Simulation summary

HSE06 gives trigonal BaGe2 (P-3m1, #164) (in the BaSi2 lattice) a D(E) averaged from about 0.2 eV below to about 0.2 eV above EF of 0.091 states/eV per atom.